Simulation summary

formula; space group; case; method; remark; result
Sr2CaAu4Ga3; No. 115; -; r²SCAN; -; "Re(ε) at 633 nm -9.7; Im(ε) at 633 nm 13"
Ba3InSi; C2/m; -; r²SCAN; -; net magnetization 0.0 Bohr magnetons per atom
C9H12LiNO3; P-1; -; r2SCAN+rVV10; -; cell volume per atom 9 A^3/atom
C10H14S2; No. 15; -; r2SCAN+rVV10; -; "main component Vzz of the EFG tensor at S -26.6 ×10²¹ V/m²; sulfur electric field gradient (EFG) asymmetry parameter 0.60; unsigned quadrupole coupling constant (QCC) of S 44.6 MHz; highest nuclear quadrupole resonance frequency of sulfur 23.6 MHz"
Mg3WRh4; No. 123; -; r²SCAN; -; calculated Eg (with SOC) 0.00 eV
Mg6GeO8; Fm-3m; interstitial Mg; r2SCAN with HSE06 band edges; further charges may be stable; "no. of unpaired electrons for defect charge +2 0.00; no. of unpaired electrons for defect charge +1 1"
Ca2NpPuP4; No. 10; -; r²SCAN; -; ΔHf -1.4 eV atom⁻¹
La2Ni5Cu5; Pmmm; -; r²SCAN; -; density of electronic states at εF 0.53 per eV per atom
KNa2PuI6; R3; -; r2SCAN+rVV10; -; "conduction-band density-of-states effective mass 16 m_0; conduction-band effective DOS at room temperature 1.7e+21 cm⁻³; energy separation to the next conduction band of the same spin 0.01 eV; opposite-spin CB edge relative to the overall CB minimum 1.72 eV; hole density-of-states effective mass 19 m_0; effective density of states in the valence band at room temperature 2.1e+21 cm⁻³"
Zr4IrAl; I422; -; r²SCAN; -; "C_abs/V of a small sphere in water (400–700 nm) 17 μm²/μm³; C_abs/V of a small sphere in water (700–1350 nm) 4.2 μm²/μm³"
UO2F2 (uranyl difluoride); No. 166; 2D sheet, 4-layer; r2SCAN+D3(BJ); -; CBM depth below vacuum 6.4 eV
Fm-3m La(100) on Pm-3m KMgF3(100); -; -; r2SCAN+rVV10; this method failed a lab check: work of separation; work of interfacial separation 0.569 J m⁻²